Compound & Symmetry & Theory & Result \\
\hline
SiPb & No. 45 & PBEsol & cell volume V (Z = 8) 425.2 Å³ \\
ZrMnPbO$_5$ & No. 137 & r2SCAN+U+rVV10 & volume of the unit cell 766.1 Å³; number of atoms in the cell 64 \\
MoNb$_2$Si$_2$ & No. 127 & PET-MAD-S 1.6 (machine-learned potential) & unit cell volume 153.4 Å³; number of atoms in the cell 10 \\
Ga$_3$Ir$_4$Ge & No. 123 & PBEsol & unit-cell volume 111.4 Å³; number of formula units Z 1 \\